First-principles data

Within PBEsol, a (11-20)-oriented surface of Sr3Ca5 (#166) (thickness t = 6.0 Å) (remark: doubtful) is found to have a density of states within about 0.2 eV of the Fermi level of 1.762 states/eV per atom. Within PBEsol, Pd2PtNi5 (#65) is found to have a density of states within about 0.2 eV of the Fermi level of 1.602 states/eV per atom, a spin polarisation near the Fermi level of -71.35 % and a largest spin moment on one atom of 0.794 μB. A (100)-oriented surface of InAl8 (#139) (thickness t = 8.8 Å) was studied in LDA, where its density of states within about 0.2 eV of the Fermi level equals 0.394 states/eV per atom. CrMoN2 (#123) was studied in PBEsol+SOC, where its density of states within about 0.2 eV of the Fermi level equals 0.743 states/eV per atom, its largest spin moment on one atom equals 2.270 μB and its largest orbital moment on one atom, in size equals 0.036 μB.